[VASP (PBE)] mercury in a 700 nm film of Ga₁₉In₁₇N₃₆ with a doping density of 1×10^17 cm^-3: defect level above the VBM = 0.3783 eV, photovoltaic efficiency = 20.5 %
[VASP (HSE06 on PBE+U geometries)] Ba in 10 nm of Ga25In11N36: defect level above the VBM = 1.118 eV, electron capture barrier = 0.180 eV, common logarithm of the Shockley–Read–Hall recombination lifetime = -7.81 s, internal QE at a drive current density of 1000 A/cm² = 46.3 %
[VASP (PBE+U)] As center in Al₉Ga₂₇N₃₆: defect level above the VBM = 0.3733 eV, barrier to non-radiative hole capture = 0.0105 eV, DLTS peak position = 179 K, radiative capture coefficient for electrons = 6.65 10⁻¹³ cm³/s
[VASP (PBE+U)] Sr–O in 30 nm of Ga20In16N36: defect level above the VBM = 0.3140 eV, electron capture barrier = 0.709 eV, common logarithm of the Shockley–Read–Hall recombination lifetime = -4.60 s
[VASP (PBE+U)] Mg center in Al₁₂Ga₂₄N₃₆: defect level above the VBM = 0.3891 eV, log10(h⁺ capture coeff.) = -4.73 cm³/s, emitted photon energy hν = 3.03 eV, radiative capture coefficient for electrons = 0.601 10⁻¹³ cm³/s
[HSE06 with charge correction, and PBE+U band edges corrected to HSE06] (Be, P) pair in the Al₈Ga₂₈N₃₆ host: defect level above the VBM = 1.268 eV, emitted photon energy hν = 2.00 eV
[VASP (PBE+U)] (Ba, P) defect pair in the Ga₂₃In₁₃N₃₆ layer (d = 10 nm): defect level above the VBM = 1.236 eV
[VASP (PBE+U)] Ge–Si in Al11Ga25N36: defect level above the VBM = 1.463 eV, DLTS peak position = 1010 K, emitted photon energy hν = 2.11 eV, radiative capture coefficient for electrons = 1.67 10⁻¹³ cm³/s
[HSE06 with charge correction, and PBE+U band edges corrected to HSE06] Li–O in Al6Ga30N36: defect level above the VBM = 1.067 eV, emitted photon energy hν = 1.98 eV
[HSE06 with charge correction, and PBE+U band edges corrected to HSE06] Sr in Ga32In4N36: defect level above the VBM = 0.9906 eV
[VASP (HSE06 on PBE+U geometries)] As in GaN: defect level above the VBM = 0.5868 eV, log10(h⁺ capture coeff.) = -6.92 cm³/s, DLTS peak position = 284 K, emitted photon energy hν = 2.40 eV
[VASP (PBE+U)] strontium in Ga₁₇In₁₉N₃₆ of thickness 5 nm: defect level above the VBM = 0.7611 eV, electron capture barrier = 0.0756 eV, common logarithm of the Shockley–Read–Hall recombination lifetime = -9.19 s
[VASP (PBE+U)] (Zn, As) pair in the GaN host: defect level above the VBM = 1.087 eV, radiative capture coefficient for electrons = 0.776 10⁻¹³ cm³/s
[VASP (PBE+U)] As center in Al₄Ga₃₂N₃₆: defect level above the VBM = 0.2907 eV, barrier to non-radiative hole capture = 0.00338 eV, log10(h⁺ capture coeff.) = -6.31 cm³/s, emitted photon energy hν = 2.98 eV
[VASP (HSE06 on PBE+U geometries)] C in 250 nm of Ga18In18N36, doped to 1e17 cm⁻³: defect level above the VBM = 0.8991 eV, common logarithm of the Shockley–Read–Hall recombination lifetime = -8.89 s, photovoltaic efficiency = 9.72 %
[VASP (HSE06 on PBE+U geometries)] Ca in a 250 nm thick Ga₂₁In₁₅N₃₆ layer doped to 3 × 10¹⁶ cm⁻³: defect level above the VBM = 0.4753 eV